DFT results

r²SCAN+rVV10 gives GaIn2I3 (space group Immm, No. 71) an electron density-of-states effective mass of 0.45 m₀, a N_C (300 K) of 7.6e+18 per cm³, a spacing of the two lowest CBs of 0.84 eV, a hole effective mass of 0.26 m₀, a density-of-states mass m_d* for holes of 0.42 m₀ and an effective density of states in the valence band at 300 K of 6.9e+18 per cm³.

r²SCAN+rVV10 predicts that C12H21N2NaS (space group P-1) has an electron density-of-states effective mass of 11 m₀, a N_C (300 K) of 9.7e+20 per cm³, a spacing of the two lowest CBs of 0.07 eV, a hole effective mass of 11 m₀, a density-of-states mass m_d* for holes of 9.6 m₀ and an effective density of states in the valence band at 300 K of 7.4e+20 per cm³.

r²SCAN+rVV10 gives MoTe2 (space group P-6m2) an electron density-of-states effective mass of 2.0 m₀, a N_C (300 K) of 7.3e+19 per cm³, a spacing of the two lowest CBs of 0.08 eV, a hole effective mass of 1.9 m₀, a density-of-states mass m_d* for holes of 2.0 m₀ and an effective density of states in the valence band at 300 K of 7e+19 per cm³.

r²SCAN+rVV10 gives K3Mn2PaSe6 (space group C2/m) an electron density-of-states effective mass of 24 m₀, a N_C (300 K) of 2.9e+21 per cm³, an energy of the next same-spin conduction band above the lowest conduction band of 0.13 eV, a hole effective mass of 5.6 m₀, a density-of-states mass m_d* for holes of 9.9 m₀ and an effective density of states in the valence band at 300 K of 7.9e+20 per cm³.

r²SCAN+rVV10 gives ScNaCs2P2 (space group Ibam, No. 72) an electron density-of-states effective mass of 0.60 m₀, a N_C (300 K) of 1.2e+19 per cm³, a spacing of the two lowest CBs of 0.42 eV, a hole effective mass of 1.3 m₀, a density-of-states mass m_d* for holes of 2.5 m₀ and an effective density of states in the valence band at 300 K of 9.8e+19 per cm³.

r²SCAN+rVV10 gives CuS2O8 (space group C2/m, No. 12) an electron density-of-states effective mass of 22 m₀, a N_C (300 K) of 2.6e+21 per cm³, an energy of the next same-spin conduction band above the lowest conduction band of 0.21 eV, a hole effective mass of 8.7 m₀, a density-of-states mass m_d* for holes of 11 m₀ and an effective density of states in the valence band at 300 K of 8.8e+20 per cm³.

r2SCAN predicts that double perovskite AlLiNa2H6 has an electron density-of-states effective mass of 0.84 m₀, a N_C (300 K) of 1.9e+19 per cm³, a spacing of the two lowest CBs of 1.30 eV, a hole effective mass of 0.67 m₀, a density-of-states mass m_d* for holes of 1.7 m₀ and an effective density of states in the valence band at 300 K of 5.7e+19 per cm³.

r2SCAN gives CdHgPbF6 (space group P-31c, No. 163) an electron density-of-states effective mass of 0.78 m₀, a N_C (300 K) of 1.7e+19 per cm³, a spacing of the two lowest CBs of 0.44 eV, a hole effective mass of 1.4 m₀, a density-of-states mass m_d* for holes of 2.2 m₀ and an effective density of states in the valence band at 300 K of 8e+19 per cm³.

r²SCAN+rVV10 predicts that B2H6 (space group P2_1/c, No. 14) has an electron density-of-states effective mass of 3.1 m₀, a N_C (300 K) of 1.4e+20 per cm³, a spacing of the two lowest CBs of 0.14 eV, a hole effective mass of 4.6 m₀, a density-of-states mass m_d* for holes of 7.5 m₀ and an effective density of states in the valence band at 300 K of 5.1e+20 per cm³.

r²SCAN+rVV10 gives KAgCl2 (space group P21/c) an electron density-of-states effective mass of 0.48 m₀, a N_C (300 K) of 8.4e+18 per cm³, a spacing of the two lowest CBs of 2.05 eV, a hole effective mass of 3.3 m₀, a density-of-states mass m_d* for holes of 3.4 m₀ and an effective density of states in the valence band at 300 K of 1.5e+20 per cm³.

r²SCAN+rVV10 gives C12H17OP (space group P2_1, No. 4) an electron density-of-states effective mass of 6.7 m₀, a N_C (300 K) of 4.3e+20 per cm³, a spacing of the two lowest CBs of 0.00 eV, a hole effective mass of 4.0 m₀, a density-of-states mass m_d* for holes of 7.1 m₀ and an effective density of states in the valence band at 300 K of 4.7e+20 per cm³.

r2SCAN gives Hg3Cs4F10 (space group I4/mmm, No. 139) an electron density-of-states effective mass of 0.55 m₀, a N_C (300 K) of 1e+19 per cm³, a spacing of the two lowest CBs of 0.76 eV, a hole effective mass of 1.5 m₀, a density-of-states mass m_d* for holes of 5.6 m₀ and an effective density of states in the valence band at 300 K of 3.3e+20 per cm³.

r²SCAN+U+rVV10 predicts that Mn2CuRbCl8 (space group P-3, No. 147) has an electron density-of-states effective mass of 3.4 m₀, a N_C (300 K) of 1.6e+20 per cm³, an energy of the next same-spin conduction band above the lowest conduction band of 0.04 eV, a spin splitting between the conduction band edges of 3.88 eV, a hole effective mass of 2.8 m₀ and a density-of-states mass m_d* for holes of 2.5 m₀.

r2SCAN predicts that Sm2O3 (space group C2/m, No. 12) has an electron density-of-states effective mass of 1.3 m₀, a N_C (300 K) of 3.6e+19 per cm³, a spacing of the two lowest CBs of 0.69 eV, a hole effective mass of 4.6 m₀, a density-of-states mass m_d* for holes of 9.5 m₀ and an effective density of states in the valence band at 300 K of 7.3e+20 per cm³.

r²SCAN+rVV10 gives LiYB4H16 (space group P-42m, No. 111) an electron density-of-states effective mass of 5.9 m₀, a N_C (300 K) of 3.6e+20 per cm³, a spacing of the two lowest CBs of 0.22 eV, a hole effective mass of 2.2 m₀, a density-of-states mass m_d* for holes of 2.9 m₀ and an effective density of states in the valence band at 300 K of 1.2e+20 per cm³.

r2SCAN gives AlIrZrMg (space group F-43m, No. 216) an electron density-of-states effective mass of 2.7 m₀, a N_C (300 K) of 1.1e+20 per cm³, a spacing of the two lowest CBs of 0.39 eV, a hole effective mass of 0.81 m₀, a density-of-states mass m_d* for holes of 3.2 m₀ and an effective density of states in the valence band at 300 K of 1.4e+20 per cm³.

r2SCAN predicts that Ta2MgRa3O9 (space group P-3m1, No. 164) has an electron density-of-states effective mass of 1.0 m₀, a N_C (300 K) of 2.5e+19 per cm³, a spacing of the two lowest CBs of 0.12 eV, a hole effective mass of 2.6 m₀, a density-of-states mass m_d* for holes of 11 m₀ and an effective density of states in the valence band at 300 K of 8.9e+20 per cm³.

r²SCAN+rVV10 gives Ca3Rb4Cl10 (space group I4/mmm, No. 139) an electron density-of-states effective mass of 0.46 m₀, a N_C (300 K) of 7.8e+18 per cm³, a spacing of the two lowest CBs of 0.27 eV, a hole effective mass of 5.1 m₀, a density-of-states mass m_d* for holes of 5.9 m₀ and an effective density of states in the valence band at 300 K of 3.6e+20 per cm³.

r2SCAN predicts that AuSrF6 (space group C2/m, No. 12) has an electron density-of-states effective mass of 3.4 m₀, a N_C (300 K) of 1.6e+20 per cm³, an energy of the next same-spin conduction band above the lowest conduction band of 0.25 eV, a hole effective mass of 8.9 m₀, a density-of-states mass m_d* for holes of 16 m₀ and an effective density of states in the valence band at 300 K of 1.5e+21 per cm³.

r²SCAN+rVV10 gives Np2Li3CsS6 (space group C2/m, No. 12) an electron density-of-states effective mass of 14 m₀, a N_C (300 K) of 1.3e+21 per cm³, an energy of the next same-spin conduction band above the lowest conduction band of 0.02 eV, a hole effective mass of 2.1 m₀, a density-of-states mass m_d* for holes of 3.0 m₀ and an effective density of states in the valence band at 300 K of 1.3e+20 per cm³.

r2SCAN predicts that Bi2Ca2O5 (space group P-1, No. 2) has an electron density-of-states effective mass of 4.2 m₀, a N_C (300 K) of 2.2e+20 per cm³, a spacing of the two lowest CBs of 0.13 eV, a hole effective mass of 5.8 m₀, a density-of-states mass m_d* for holes of 5.9 m₀ and an effective density of states in the valence band at 300 K of 3.6e+20 per cm³.

r²SCAN+rVV10 predicts that RbCrP2Se7 (space group C2) has an electron density-of-states effective mass of 1.9 m₀, a N_C (300 K) of 6.6e+19 per cm³, an energy of the next same-spin conduction band above the lowest conduction band of 0.02 eV, a hole effective mass of 2.6 m₀, a density-of-states mass m_d* for holes of 4.1 m₀ and an effective density of states in the valence band at 300 K of 2.1e+20 per cm³.

r²SCAN+rVV10 gives Rb2NpI5Cl (space group I4mm) an electron density-of-states effective mass of 9.6 m₀, a N_C (300 K) of 7.5e+20 per cm³, an energy of the next same-spin conduction band above the lowest conduction band of 0.00 eV, a hole effective mass of 2.2 m₀, a density-of-states mass m_d* for holes of 5.2 m₀ and an effective density of states in the valence band at 300 K of 3e+20 per cm³.

r²SCAN+rVV10 predicts that Er2H2IBr3 (space group P3m1, No. 156) has an electron density-of-states effective mass of 3.9 m₀, a N_C (300 K) of 2e+20 per cm³, a spacing of the two lowest CBs of 0.18 eV, a hole effective mass of 1.8 m₀, a density-of-states mass m_d* for holes of 3.8 m₀ and an effective density of states in the valence band at 300 K of 1.8e+20 per cm³.

r2SCAN gives CaScAlSiO6 (space group C2) an electron density-of-states effective mass of 6.3 m₀, a N_C (300 K) of 4e+20 per cm³, a spacing of the two lowest CBs of 0.07 eV, a hole effective mass of 13 m₀, a density-of-states mass m_d* for holes of 11 m₀ and an effective density of states in the valence band at 300 K of 9.5e+20 per cm³.

r2SCAN gives BeNa2H4 (space group Pnma, No. 62) an electron density-of-states effective mass of 1.2 m₀, a N_C (300 K) of 3.2e+19 per cm³, a spacing of the two lowest CBs of 0.00 eV, a hole effective mass of 2.4 m₀, a density-of-states mass m_d* for holes of 4.2 m₀ and an effective density of states in the valence band at 300 K of 2.2e+20 per cm³.

r2SCAN predicts that PtAc4LiO8 (space group Cmmm, No. 65) has an electron density-of-states effective mass of 6.4 m₀, a N_C (300 K) of 4.1e+20 per cm³, an energy of the next same-spin conduction band above the lowest conduction band of 2.57 eV, a hole effective mass of 21 m₀, a density-of-states mass m_d* for holes of 16 m₀ and an effective density of states in the valence band at 300 K of 1.6e+21 per cm³.

r2SCAN predicts that TlCr3Se5 (space group C2/m) has an electron density-of-states effective mass of 2.0 m₀, a N_C (300 K) of 6.8e+19 per cm³, an energy of the next same-spin conduction band above the lowest conduction band of 0.05 eV, a spin splitting between the conduction band edges of 0.08 eV, a hole effective mass of 3.0 m₀ and a density-of-states mass m_d* for holes of 1.9 m₀.

r²SCAN+rVV10 gives C17H18N4S (space group P-1) an electron density-of-states effective mass of 4.0 m₀, a N_C (300 K) of 2e+20 per cm³, a spacing of the two lowest CBs of 0.09 eV, a hole effective mass of 14 m₀, a density-of-states mass m_d* for holes of 8.7 m₀ and an effective density of states in the valence band at 300 K of 6.4e+20 per cm³.

r²SCAN+U gives IrCrGaO6 (space group P4_2nm, No. 102) an electron density-of-states effective mass of 7.8 m₀, a N_C (300 K) of 5.4e+20 per cm³, a hole effective mass of 2.5 m₀, a density-of-states mass m_d* for holes of 6.2 m₀ and an effective density of states in the valence band at 300 K of 3.8e+20 per cm³.

r²SCAN+rVV10 gives EuRb4I6 (space group R-3c, No. 167) an electron density-of-states effective mass of 0.24 m₀, a N_C (300 K) of 2.9e+18 per cm³, an energy of the next same-spin conduction band above the lowest conduction band of 0.31 eV, a spin splitting between the conduction band edges of 0.06 eV, a density-of-states mass m_d* for holes of 37 m₀ and an effective density of states in the valence band at 300 K of 5.7e+21 per cm³.

r²SCAN+U predicts that tetragonal CoNa2P2O7 has an electron density-of-states effective mass of 29 m₀, a N_C (300 K) of 3.9e+21 per cm³, an energy of the next same-spin conduction band above the lowest conduction band of 0.00 eV, a hole effective mass of 9.9 m₀, a density-of-states mass m_d* for holes of 9.4 m₀ and an effective density of states in the valence band at 300 K of 7.2e+20 per cm³.